crystal	symmetry	case	theory	remark	result	observed
Cd0.5Mn0.5Se	P63mc	random alloy	r2SCAN+rVV10	-	mean nearest neighbour distances (Cd–Se) 2.64 Å; mean nearest neighbour distances (Mn–Se) 2.53 Å	-
rock-salt magnesium sulphide	Fm-3m	-	r2SCANh	-	TO phonon at Γ 237 cm⁻¹	zone-centre TO phonon = 251 cm⁻¹ (NaCl type)
Zr6Sb2N	C2/m	-	r2SCAN	-	electrons per atom (filled shells, Zr 4d) 3.1; band centre from the Fermi level (filled shells, Zr 4d) -1.91 eV; electrons per atom (filled shells, Sb 5s) 1.4; band centre from the Fermi level (filled shells, Sb 5s) -10.39 eV; electrons per atom (filled shells, Sb 5p) 3.6; band centre from the Fermi level (filled shells, Sb 5p) -3.74 eV	-
HfMn3 intermetallic	P3m1	-	r2SCAN	-	formation energy -0.1 eV per atom	-
TiTaPt6 intermetallic	P4/mmm	-	r2SCAN	-	field gradient Vzz (Ti) -0.50 ×10²¹ V/m²; field gradient's asymmetry (Ti) 0.00; quadrupole coupling size (Ti) 2.96 MHz; highest NQR line (Ti) 0.635 MHz; field gradient's asymmetry (Ta) 0.00	-
antiperovskite Ca3SnO	Pm-3m	-	r2SCAN	-	density 3.79 g/cm³; energy above competing phases -60 meV/atom; cohesive energy 4.28 eV/atom	-
Ba2SH2	P-3m1	pressure: 6 GPa	PBEsol	-	lowest optical phonon at the zone centre (negative if imaginary) 81.51 cm⁻¹; mean electronic relative permittivity 4.814; long-wavelength refractive index (mean over directions) 2.194; birefringence (extraordinary less ordinary index) 0.015	-
Sb4As2Se3	C2/m	-	r2SCAN+rVV10	-	mean Bader basin volume (Sb) 24.5 Å³; mean Bader basin volume (As) 30.9 Å³; mean Bader basin volume (Se) 29.7 Å³	-
Li2ThSnSe4 (lithium thorium tin selenide)	P2/m	-	r2SCAN+rVV10 shifted to the HSE06 gap	-	refractive index at 589 nm (nearly perpendicular to the bc plane) 3.03; refractive index at 589 nm (along b) 3.35; refractive index at 589 nm (at 7° from c) 3.51	-
Cr2Se3S	P3m1	-	r2SCAN+rVV10	-	mean phonon frequency 209 cm-1; Debye temperature of the mean phonon frequency 400 K; widest phonon gap 27 cm-1; zero point energy 38.8 meV/atom; isochoric specific heat at 298 K 0.364 J/(g K)	-
Mn2Co4AlGe (manganese cobalt aluminum germanide)	R-3m	-	r2SCAN	-	net magnetic moment 1.1 μB per atom	-
Zr2FePtSb2 (zirconium iron platinum antimonide)	I-42d	free carriers (electrons)	HSE06 + SOC	-	highest power factor over relaxation time (300 K) 16 ×10¹⁰ W/(m K² s); highest power factor over relaxation time (600 K) 45 ×10¹⁰ W/(m K² s); highest power factor over relaxation time (900 K) 69 ×10¹⁰ W/(m K² s)	-
IrMoO6 (iridium molybdenum oxide)	R-3	-	r2SCAN+U	-	volume 13 Å³ per atom	-
InGeSb	P213	-	HISS	without LO-TO splitting	highest zone-center phonon frequency 192 cm⁻¹	-
CoPd2Te2	Ibam	-	r2SCAN	-	highest phonon frequency 296 cm-1; mean phonon frequency 136 cm-1; Debye temperature of the mean phonon frequency 261 K; widest phonon gap 30 cm-1; zero point energy 25.3 meV/atom; isochoric specific heat at 298 K 0.227 J/(g K)	-
FrCsAgTlCl6	F-43m	-	PBEsol	-	shear modulus (Hill average) 11.49 GPa; Young's modulus (Hill average) 30.89 GPa; elastic constant C11 49.26 GPa; elastic constant C12 24.94 GPa; elastic constant C44 11.06 GPa; Poisson's ratio (Hill average) 0.344	-
Pd4PtAg5 intermetallic	P-1	-	r2SCAN	-	states at Fermi level with spin-orbit coupling 0.50 per eV per atom	-
Sr2(SeO4)F2	C2/c	free carriers (electrons)	r2SCAN + SOC	-	Seebeck coefficient at 900 K (doping 1e+18 per cm³) -584 μV/K; Seebeck coefficient at 900 K (doping 1e+19 per cm³) -386 μV/K; Seebeck coefficient at 900 K (doping 1e+20 per cm³) -198 μV/K; Seebeck coefficient at 900 K (doping 1e+21 per cm³) -56 μV/K	-
Ta4MoAs4 (tantalum molybdenum arsenide)	I4/m	-	r2SCAN	-	net magnetic moment 0.0 μB per atom	-
MoFeNi6 intermetallic	P4/mmm	-	r2SCAN	-	volume 11 Å³ per atom	-
CsTlFe2Br8 (cesium thallium iron bromide)	P-1	-	HSE06	-	calculated least direct gap 2.97 eV; calculated band gap with spin-orbit coupling 2.87 eV	-
spodumene (LiAlSi2O6)	-	lithium-on-aluminum antisite defect (Li_Al)	HSE06	further charges may be stable	transition level above valence band (0/-1) 1.44 eV; transition level below conduction band (0/-1) 6.10 eV; transition level above valence band (-1/-2) 1.74 eV; transition level below conduction band (-1/-2) 5.80 eV	-
Ca5Hg3 intermetallic	I4/mcm	-	r2SCAN	-	energy given off on taking up solid Al 0.49 eV per Al atom; mass that the first step takes up as Al 13.5 %	-
magnesium indium telluride (MgIn2Te4)	I-42m	-	r2SCAN+rVV10	-	electron density of states mass 0.16 m_e; effective density of conduction states at 300 K 1.6e+18 per cm³; distance to the next conduction band 1.21 eV; hole mass 0.56 m_e; hole density of states mass 1.5 m_e; effective density of valence states at 300 K 4.6e+19 per cm³	-